Computed values

Within DFT-PBEsol, Au2SbSn (Pm) is found to have an intrinsic resistivity at 300 K of 13.7 micro-ohm cm.
ThTa$_2$O$_7$ (C2/m, #12) (at T = 300 K) was studied in DFT-r2SCAN, where its median MFP of heat-carrying phonons equals 6.5 nm, its κ-weighted median phonon speed equals 2.8 km s⁻¹ and its median relaxation time of heat-carrying phonons equals 2.3 ps.
LiBaCeO$_3$ (Cmcm, #63) was studied in DFT-HSE06, where its maximum absolute site-projected moment within Ce spheres equals 0.93 μB.
Within r²SCANh, La$_3$BiO$_6$ (R$\bar{3}$, #148) is found to have an E$_{form}$ of -3.06 eV atom⁻¹.